First-principles data

1. PbFe4As10O22 (P-1): r2SCAN (remark: not the ground state) total moment μ_tot 20.00 μB per formula unit
2. Ti5TaN6 (C2/m): r2SCAN+rVV10 total moment μ_tot 0.00 μB per formula unit
3. Tl5CeSe4 (C2/m, No. 12): r2SCAN+rVV10 total moment μ_tot 0.00 μB per formula unit
4. CuMnFe4O8 (F-43m, No. 216): r2SCAN+U total moment μ_tot 14.0 μB per formula unit
5. TiV2NbO8 (C222, No. 21): HSE06 (remark: another spin order may be lower) total moment μ_tot 3.0 μB per formula unit
6. Fe2Co7Al2B8 (Immm, No. 71): r2SCAN total moment μ_tot 0.00 μB per formula unit
7. Fe2CoPd3Ni2 (Amm2, No. 38): LAK (remark: another spin order may be lower) total moment μ_tot 10.91 μB per formula unit
8. Sr15HgCo8Nb8O48 (I-4, No. 82): r2SCAN+U total moment μ_tot 0.00 μB per formula unit
9. SnMoO4 (I4_1md, No. 109): r2SCAN (remark: not the ground state) total moment μ_tot 2.00 μB per formula unit
10. GdRuO4 (C2/c, No. 15): r2SCAN total moment μ_tot 0.00 μB per formula unit
11. CuNiO3 (P21/m): r2SCAN total moment μ_tot 0.00 μB per formula unit
12. Ga2O(CN2)2 (P-3c1, No. 165): r2SCAN+rVV10 total moment μ_tot 0.00 μB per formula unit
13. Cu2PF (C2/m, No. 12): r2SCAN+rVV10 total moment μ_tot 0.00 μB per formula unit
14. Ba24Zr3TcO31F (P4mm): r2SCAN (remark: the magnetic order is undecided) total moment μ_tot 4.00 μB per formula unit
15. Ir5InGa4 (P4/mmm, No. 123): r2SCAN total moment μ_tot 0.00 μB per formula unit
16. BaMg3Mo6O16 (R-3m, No. 166): r2SCAN total moment μ_tot 0.00 μB per formula unit
17. C15 ZrV2 (Fd-3m): r2SCAN+D4 (remark: in its own antiferromagnetic order) total moment μ_tot 0.00 μB per formula unit
18. MnCoNi10 (C2/m, No. 12): PBEsol+SOC (remark: another spin order may be lower) total moment μ_tot 11.0 μB per formula unit
19. CsAlTe2 (C2/c, No. 15): r2SCAN+rVV10 total moment μ_tot 0.00 μB per formula unit
20. Hf2Ru4SnGe (P4/mmm, No. 123): r2SCAN total moment μ_tot 0.00 μB per formula unit
21. Hf2CrMn2Fe (C2/m, No. 12): r2SCAN+rVV10 (remark: doubtful; another spin order may be lower) total moment μ_tot 3.91 μB per formula unit
22. KNbWO6 (Cm, No. 8): r2SCAN total moment μ_tot 0.00 μB per formula unit
23. La3TaReO10 (Cm, No. 8): r2SCAN total moment μ_tot 0.00 μB per formula unit
24. Ta6BeSn2 (P-62m, No. 189): r2SCAN total moment μ_tot 0.00 μB per formula unit
25. KCrCl3 (C2/c, No. 15): r2SCAN+U+rVV10 total moment μ_tot 0.00 μB per formula unit
26. NaInP (C2/m): r2SCAN total moment μ_tot 0.00 μB per formula unit
27. NiPt (R-3m, No. 166): r2SCAN total moment μ_tot 1.13 μB per formula unit
28. Co2Se2ICl (Pmm2): r2SCAN+rVV10 (remark: the magnetic order is undecided) total moment μ_tot 0.08 μB per formula unit
29. 1T-HfS2 (P-3m1, No. 164): HSE06+D3 total moment μ_tot 0.00 μB per formula unit
30. FeMn3Ni3 (P1, No. 1): HSE06 (remark: another spin order may be lower) total moment μ_tot 1.00 μB per formula unit
31. MgMn6Sn6 (P6/mmm, No. 191): r2SCAN total moment μ_tot 0.00 μB per formula unit
32. NaAlSiS4 (I-4, No. 82): HSE06 total moment μ_tot 0.00 μB per formula unit